DFT results

crystal & symmetry & system & functional & longest Ca–neighbour distance in the first coordination sphere [angstrom] & mean ε_trans [%] \\
\hline
CaCu2Sn2 & C2/m & -1% uniaxial strain along [001] & r2SCAN & 3.842 & 0.342 \\